Simulation summary

compound  space group  system  method  result
BeZn$_3$S$_4$  R3m  point defect Cu$_{\mathrm{Zn}}$  r2SCAN, against HSE06's band edges  acceptor energy level E$_A$ measured from the top of the valence band 1.47 eV; ionization energy of the deepest defect level, measured from the nearer band edge 1.47 eV
NaC$_6$  P6/mmm  -  r2SCAN  density 2.17 g/cm³; decomposition energy ΔE$_d$ (compound minus competing phases) 15 meV per atom; cohesive energy 6.67 eV per atom; DOS at E$_F$ 0.23 per eV per atom